Computed values

Sb2S3 (No. 2), P_S defect, 2i, frac. coords. 0.28 0.43 0.61, growth conditions minimizing the defect's E_form
functional: r2SCAN+rVV10 with HSE06 band edges
formation energy (charge +1, Fermi level at VBM): 0.28 eV
formation energy (charge 0, Fermi level at VBM): 1.49 eV
formation energy (charge -1, Fermi level at VBM): 2.46 eV

HgCuAgSiS4 (No. 82), V_S defect, at the defect's most favorable μ limit
functional: r2SCAN with HSE06 band edges
remark: further charges may be stable
formation energy (charge +2, Fermi level at VBM): 0.65 eV
formation energy (charge 0, Fermi level at VBM): 1.27 eV
formation energy (charge -1, Fermi level at VBM): 2.84 eV
formation energy (charge -2, Fermi level at VBM): 4.56 eV

Sr3B2S6 (C2/c), interstitial Sr, in the growth that favours it most
functional: r2SCAN with HSE06 band edges
remark: further charges may be stable
formation energy (charge +2, Fermi level at VBM): 0.36 eV
formation energy (charge +1, Fermi level at VBM): 2.40 eV
formation energy (charge 0, Fermi level at VBM): 5.08 eV

NaP (No. 19), S_P defect, Wyckoff 4a (0.15, 0.18, 0.12), at the chemical potential limit that most favors the defect
functional: r2SCAN with HSE06 band edges
formation energy (charge +1, Fermi level at VBM): 1.31 eV
formation energy (charge 0, Fermi level at VBM): 1.95 eV
formation energy (charge -1, Fermi level at VBM): 2.97 eV

TeSe (P1), S on Se's site, site 1a at 0.5 0.23 0.68, in the growth that favours it most
functional: r2SCAN+rVV10 with HSE06 band edges
formation energy (charge +2, Fermi level at VBM): 0.49 eV
formation energy (charge +1, Fermi level at VBM): 0.69 eV
formation energy (charge 0, Fermi level at VBM): 0.14 eV

DyKS2 (R-3m, #166), Co-for-Dy substitution, under the most favorable growth conditions for the defect
functional: r2SCAN+rVV10 with HSE06 band edges
remark: further charges may be stable
formation energy (charge -2, Fermi level at VBM): 5.57 eV

Mg2SeO3F2 (No. 62), H_i defect, at the defect's most favorable μ limit
functional: r2SCAN with HSE06 band edges
formation energy (charge +1, Fermi level at VBM): -1.46 eV
formation energy (charge 0, Fermi level at VBM): 1.70 eV
formation energy (charge -1, Fermi level at VBM): 5.69 eV

InCdAsS (No. 160), N_S defect, at the defect's most favorable μ limit
functional: r2SCAN+rVV10 with HSE06 band edges
formation energy (charge 0, Fermi level at VBM): 2.68 eV
formation energy (charge -1, Fermi level at VBM): 2.72 eV

BiAg2SbSe4 (No. 74), Sn_Sb defect, at the defect's most favorable μ limit
functional: r2SCAN with HSE06 band edges
formation energy (charge 0, Fermi level at VBM): 0.41 eV
formation energy (charge -1, Fermi level at VBM): 0.41 eV

Ge2SiS4 (P21/c), Ge on Si's site, in the growth that favours it most
functional: r2SCAN+rVV10 with HSE06 band edges
formation energy (charge +2, Fermi level at VBM): 0.43 eV
formation energy (charge +1, Fermi level at VBM): 0.00 eV
formation energy (charge 0, Fermi level at VBM): 0.17 eV
formation energy (charge -1, Fermi level at VBM): 2.65 eV
formation energy (charge -2, Fermi level at VBM): 4.28 eV

SrAs2O6 (No. 162), V_Sr defect, at the defect's most favorable μ limit
functional: r2SCAN with HSE06 band edges
remark: further charges may be stable
formation energy (charge -2, Fermi level at VBM): 7.70 eV

BaSi7N10 (Pc), C on N's site, site 2a at 0.46 0.46 0.15, in the growth that favours it most
functional: r2SCAN with HSE06 band edges
remark: further charges may be stable
formation energy (charge 0, Fermi level at VBM): 1.93 eV
formation energy (charge -1, Fermi level at VBM): 4.00 eV

stannite-type SnHgCu2Te4, Co_Sn defect, at the defect's most favorable μ limit
functional: r2SCAN+rVV10 with HSE06 band edges
formation energy (charge -1, Fermi level at VBM): 1.22 eV
formation energy (charge -2, Fermi level at VBM): 1.57 eV

MgPSeS2 (C2/m), Mg vacancy, in the growth that favours it most
functional: r2SCAN+rVV10 with HSE06 band edges
remark: further charges may be stable
formation energy (charge +2, Fermi level at VBM): 1.25 eV
formation energy (charge +1, Fermi level at VBM): 1.34 eV
formation energy (charge 0, Fermi level at VBM): 1.91 eV
formation energy (charge -1, Fermi level at VBM): 2.75 eV
formation energy (charge -2, Fermi level at VBM): 3.97 eV

β-SiC, Mo_Si defect, at the defect's most favorable μ limit
functional: r2SCAN with HSE06 band edges
formation energy (charge +2, Fermi level at VBM): 1.28 eV
formation energy (charge +1, Fermi level at VBM): 2.18 eV
formation energy (charge 0, Fermi level at VBM): 3.63 eV
formation energy (charge -1, Fermi level at VBM): 6.52 eV

ordered Cd0.8Zn0.2Te (No. 160), V_Zn defect, at the defect's most favorable μ limit
functional: r2SCAN+rVV10 with HSE06 band edges
formation energy (charge +2, Fermi level at VBM): 1.54 eV
formation energy (charge +1, Fermi level at VBM): 2.32 eV
formation energy (charge 0, Fermi level at VBM): 1.59 eV
formation energy (charge -1, Fermi level at VBM): 1.74 eV
formation energy (charge -2, Fermi level at VBM): 2.39 eV

scheelite-type RbIO4, Sr_Rb defect, in equilibrium with the host's decomposition products
functional: r2SCAN with HSE06 band edges
remark: further charges may be stable
formation energy (charge +1, Fermi level at VBM): -2.67 eV

CuBaSeF (No. 129), La_Ba defect, at the defect's most favorable μ limit
functional: r2SCAN with HSE06 band edges
remark: further charges may be stable
formation energy (charge +1, Fermi level at VBM): -0.28 eV

baddeleyite (ZrO2), Ru_i defect, at the defect's most favorable μ limit
functional: r2SCAN with HSE06 band edges
remark: further charges may be stable
formation energy (charge +4, Fermi level at VBM): -4.79 eV
formation energy (charge +3, Fermi level at VBM): -3.52 eV
formation energy (charge +2, Fermi level at VBM): -1.56 eV
formation energy (charge 0, Fermi level at VBM): 4.77 eV
formation energy (charge -1, Fermi level at VBM): 9.38 eV
formation energy (charge -2, Fermi level at VBM): 13.70 eV

InBa2SbSe5 (No. 36), In_Sb defect, at the defect's most favorable μ limit
functional: r2SCAN+rVV10 with HSE06 band edges
remark: further charges may be stable; By its imaginary polar vibration the perfect crystal would distort at 0 K, and these numbers are for the undistorted form
formation energy (charge 0, Fermi level at VBM): 0.25 eV
formation energy (charge -1, Fermi level at VBM): 1.68 eV
formation energy (charge -2, Fermi level at VBM): 2.97 eV

orthorhombic GaLaO3, V_Ga defect, at the defect's most favorable μ limit
functional: r2SCAN with HSE06 band edges
remark: further charges may be stable
formation energy (charge +1, Fermi level at VBM): 3.98 eV
formation energy (charge -1, Fermi level at VBM): 6.58 eV
formation energy (charge -2, Fermi level at VBM): 7.72 eV
formation energy (charge -3, Fermi level at VBM): 9.06 eV

GaLiSi2O6 clinopyroxene (No. 15), Al_Si defect, at the defect's most favorable μ limit
functional: r2SCAN with HSE06 band edges
remark: The perfect crystal gains by a distortion that a defect or a carrier set off in another calculation, so it is probably unstable at 0 K, and these numbers are for the undistorted form
formation energy (charge +2, Fermi level at VBM): 1.45 eV
formation energy (charge 0, Fermi level at VBM): 2.31 eV
formation energy (charge -1, Fermi level at VBM): 3.86 eV

BeZn3Se4 (No. 121), Zn_Se defect, at the defect's most favorable μ limit
functional: r2SCAN with HSE06 band edges
formation energy (charge +2, Fermi level at VBM): 0.05 eV
formation energy (charge +1, Fermi level at VBM): 1.38 eV
formation energy (charge 0, Fermi level at VBM): 2.95 eV
formation energy (charge -1, Fermi level at VBM): 5.13 eV
formation energy (charge -2, Fermi level at VBM): 8.04 eV

CdAg2SiTe4 (No. 121), In_Cd defect, at the defect's most favorable μ limit
functional: r2SCAN+rVV10 with HSE06 band edges
formation energy (charge +1, Fermi level at VBM): 0.10 eV
formation energy (charge 0, Fermi level at VBM): 1.09 eV
formation energy (charge -1, Fermi level at VBM): 2.17 eV